Simulation summary

Calculations on Cu2HgGeTe2S2(001) surface (Fmm2, orthorhombic) (terminated by a half-occupied layer of Cu, with 2 S beneath and, on the other side, terminated by a half-occupied layer of Cu, with 2 Te beneath) with r2SCAN yield an average surface energy of the two slab faces of 0.33 J/m2 and an isotropic part of the mean tensile surface stress of -0.2 N/m. With r²SCAN+U+rVV10, we obtain for CsBaCrCl6 (P312, trigonal) a closest Cr–Cl contact distance of 2.37 Å, a closest Ba–Cl contact distance of 3.04 Å and a closest Cs–Cl contact distance of 3.42 Å. With HSE06, we obtain for Rb5ErMo4O16 (P2/c) (remark: 4f levels left out) a calculated smallest valence-to-conduction band separation at the same k-point of 5.62 eV. With r2SCAN, we obtain for Ti6P2O (C2/m, monoclinic) a Re εr at 633 nm wavelength of 1.1 and an ε2 at 633 nm of 24. Calculations on RbBeScS3 (Cmcm, orthorhombic) with HSE06 yield a calculated smallest valence-to-conduction band separation at the same k-point of 3.18 eV and a calculated electronic band gap Eg with SOC included of 3.12 eV. With r²SCAN+U shifted to the HSE06 gap, we obtain for CsNiIrF6 (Imma) a refractive index at 589 nm for light polarized along a of 1.63, an index of refraction along b at a wavelength of 589 nm of 1.68 and a refractive index n in the crystallographic c direction at λ = 589 nm of 1.62. With r2SCAN, we obtain for NdCo2Ga5 (Immm, orthorhombic) a G-modulus of 48 GPa and a Young's modulus of 125 GPa. With r²SCAN+U+rVV10, we obtain for KPbVCl6 (P312, trigonal) an average Bader volume of K of 21.7 Å³, an average Bader volume of Pb of 24.6 Å³, an average Bader volume of V of 9.4 Å³ and an average Bader volume of Cl of 33.1 Å³. With r²SCAN + SOC, we obtain for hole transport in BaGa2As2O7 (R32, rhombohedral) a thermopower S with 1e+18 carriers/cm³ at 900 K of 855 μV/K, a thermopower S with 1e+19 carriers/cm³ at 900 K of 656 μV/K, a thermopower S with 1e+20 carriers/cm³ at 900 K of 458 μV/K and a thermopower S with 1e+21 carriers/cm³ at 900 K of 258 μV/K. With r2SCAN, we obtain for ZnHg2SSe2 (Cmc2_1, orthorhombic) a ρ_calc of 7.046 g cm⁻³, a ⟨dNN⟩ of 2.457 Å, an a-axis length of 12.60 Å, a unit-cell edge length b of 7.229 Å, a c-axis length of 6.798 Å and a mean distance between the zinc site and the 4 closest atoms of 2.401 Å. Calculations on CoSn2 (I4/mcm, tetragonal) with r2SCAN yield an average phonon frequency of the Co atoms of 154 cm-1 and an average phonon frequency of the Sn atoms of 120 cm-1. Calculations on RbSrCl3 (Pnma, orthorhombic) with HSE06 yield a calculated band gap Eg of 6.8 eV. With r2SCAN, we obtain for NdNiSi2 (Cmcm) an electric field gradient (EFG) Vzz at nickel nuclei of -0.84 ×10²¹ V/m², an asymmetry parameter of the electric field gradient at Ni of 0.74, an absolute value of eQV_zz/h at the nickel nucleus of 3.28 MHz and a frequency of the uppermost Ni NQR line of 1.78 MHz. Calculations on ordered InSb0.5P0.5 (I-42d, tetragonal) with r²SCAN + SOC (remark: The undoped crystal's own electrons and holes change the coefficient by 10 μV/K or more up to 10¹⁸ per cm³ at 600 K and up to 10¹⁹ at 900 K, and the second set's often at heavier doping and lower temperature too. Those values, of which some even have their sign reversed, hang on the gap, and on giving electrons and holes the same relaxation time. r2SCAN usually makes a gap too narrow. HSE06 gives these bands a gap of 0.69 eV) yield an undoped conductivity σ divided by scattering time τ at 300 K of 0.00034 ×10¹⁸ per Ω m s, an undoped conductivity σ divided by scattering time τ at 600 K of 0.051 ×10¹⁸ per Ω m s and an undoped conductivity σ divided by scattering time τ at 900 K of 0.33 ×10¹⁸ per Ω m s. Calculations on Rb2SnBrCl3I2 (Fmm2, orthorhombic) with GW (G0W0 from HSE06) yield a calculated band gap Eg of 3.8 eV. With r²SCAN+rVV10, we obtain for K2Hg2Br5 (C2/m) a plasma frequency ωp of 2.01 eV, an rms band velocity at the Fermi level of 8.48 ×10⁵ m/s, a product of resistivity and mean free path of 103 ×10⁻¹⁶ Ω m², a lowest free-carrier plasma energy of 0.07 eV, a largest intraband plasma frequency of 3.47 eV and a ρλ along the most favorable axis of 34.6 ×10⁻¹⁶ Ω m². Calculations on Fe3Co2Al3(11-20) surface (R3m, rhombohedral) with r2SCAN (remark: on (11−20), O next to Fe, H to Co and Fe) yield an energy barrier for H2O dissociation from the molecularly adsorbed state (r²SCAN) of 0.59 eV, a r2SCAN activation energy for H2O dissociation from the gas phase of 0.04 eV and a transition-state (TS) energy for H2O splitting at the r2SCAN level of 0.04 eV. Calculations on Ti2CuAl3 (R-3m) with r2SCAN yield an absolute value of eQV_zz/h at the copper nucleus of 8.46 MHz, a frequency of the uppermost Cu NQR line of 4.23 MHz, an electric field gradient (EFG) Vzz at aluminum nuclei of -0.61 ×10²¹ V/m², an asymmetry parameter of the electric field gradient at Al of 0.54, an absolute value of eQV_zz/h at the aluminum nucleus of 2.16 MHz and a frequency of the uppermost Al NQR line of 0.616 MHz. With r²SCAN+rVV10, we obtain for Pb2SnBr6 (R-3m, rhombohedral) (P = 4 GPa) an a-axis length of 4.184 Å, a c-axis length of 53.49 Å, a ρ_calc of 6.219 g cm⁻³, a ⟨dNN⟩ of 2.959 Å, a minimum first-shell distance around Br of 2.931 Å and a longest Br bond length in the first coordination shell of 2.974 Å. When La2O3 (P-3m1) is measured, the density is 6.58 g/cm³ and the cohesive energy is 7.052 eV per atom (heats of formation). With r2SCAN, we obtain for La2O3 (R-3m, rhombohedral) a ρ_calc of 5.56 g cm⁻³ and a cohesive energy (E_coh) of 6.73 eV/atom. With r2SCAN, we obtain for Sc6MoAs2 (P-62m, hexagonal) a Fermi-level DOS projected onto Sc 3d orbitals (per eV per Sc atom) of 0.59, a Fermi-level DOS projected onto Mo 4d orbitals (per eV per Mo atom) of 0.084, a Fermi-level DOS projected onto As 4s orbitals (per eV per As atom) of 0.007 and a Fermi-level DOS projected onto As 4p orbitals (per eV per As atom) of 0.065. Calculations on Fd-3m LaRu2(110) on Pbam Bi2Al4O9(010) with r²SCAN+rVV10 with HSE06 band edges (remark: this method failed a lab check: a barrier's change between two metals on one substrate) yield a Schottky barrier height for electrons of 0.304 eV and a Schottky barrier height for holes of 3.56 eV. With r²SCAN+rVV10 with HSE06 band edges, we obtain for a H vacancy (VH) in Li2HPO3·H2O (P2_1/c, monoclinic) (Wyck. 4e, frac. coords [0.08, 0.74, 0.25]) an ε(+/0) − Ev of 1.00 eV, a donor ionization energy (+/0) of 6.91 eV, an acceptor ionization energy (0/-) of 2.25 eV and an Ec − ε(0/-) of 5.67 eV. With r2SCAN, we obtain for GaIrO4 (Cmmm, orthorhombic) a G-modulus of 109 GPa and a Young's modulus of 283 GPa.